compound  functional  remark  result
R-3c aluminum fluoride (10-11) on a P6₃/mmc boron nitride (0001) substrate  r2SCAN+rVV10  -  work of separation 0.159 J/m2; shortest interatomic distance across the interface 2.75 Å; interfacial dipole 0.152 eV
Fm-3m Al(110) on Fd-3m MgAl2O4(110)  r2SCAN+rVV10  this method failed a lab check: work of separation  work of separation 1.48 J/m2
Fm-3m germanium telluride (111) on a P6₃/mmc lithium phosphide (0001) substrate  r2SCAN+rVV10  -  work of separation 0.808 J/m2; shortest interatomic distance across the interface 2.38 Å; interfacial dipole 1.82 eV
P-3m1 magnesium bromide (0001) on a P-3m1 BaMg₂Sb₂ (0001) substrate  r2SCAN+rVV10  -  work of separation 0.200 J/m2; shortest interatomic distance across the interface 3.25 Å; interfacial dipole -0.492 eV
I4mm PZT 50/50 (110) [perovskite (100)] on a P4mm barium titanate (100) substrate  r2SCAN+rVV10  -  work of separation 2.49 J/m2; shortest interatomic distance across the interface 2.02 Å; interfacial dipole 2.54 eV
I4₁/a barium tungstate (001) on a F-43m gallium phosphide (110) substrate  r2SCAN+rVV10  -  work of separation 0.487 J/m2; shortest interatomic distance across the interface 1.98 Å; interfacial dipole -1.66 eV
P-3m1 zirconium diselenide (0001) on a Pnnm ruthenium diantimonide (010) substrate  r2SCAN+rVV10  -  work of separation 0.292 J/m2; shortest interatomic distance across the interface 2.69 Å; interfacial dipole 0.572 eV
P6₃22 barium aluminate (0001) on a P-6m2 indium monoselenide (0001) substrate  r2SCAN+rVV10  -  work of separation 0.32 J/m2; shortest interatomic distance across the interface 2.89 Å; interfacial dipole 0.45 eV